{"compound": "tetragonal Hg2In", "space_group": "I4/mmm", "method": "PET-OMat-S (machine-learned potential)", "cell volume [Å³]": 161.1, "number of atoms in the cell": 6, "volume per atom [Å³]": 26.85}
{"compound": "GeW2O7", "space_group": "P-1", "method": "r2SCAN+U+rVV10", "volume of the conventional unit cell (40 atoms) [Å³]": 497.6, "volume per atom [Å³]": 12.44}